{"formula": "Zn0.857Pb0.143Te", "sg": "F-43m", "case": "random alloy", "xc": "r²SCAN+rVV10", "remark": "The cell didn't keep the structure that is given, since its atoms moved up to 1.4 Å from their sites, so its values are those of a distorted form", "mean lengths of the given structures bonds (Zn–Te) [Å]": 2.65, "mean lengths of the given structures bonds (Pb–Te) [Å]": 3.09}
{"formula": "SnO1.262S0.738", "sg": "P42/mnm", "case": "randomly mixed alloy", "xc": "DFT (r2SCAN)", "remark": "The cell didn't keep the structure that is given, since its atoms moved up to 1.6 Å from their sites, so its values are those of a distorted form", "mean lengths of the given structures bonds (Sn–O) [Å]": 2.23, "mean lengths of the given structures bonds (Sn–S) [Å]": 2.59}